GGA-PBEsol predicts that Ni8AuPdSn2 in P3m1, trigonal has a unit cell volume of 153.2 Å³ and a number of formula units Z of 1.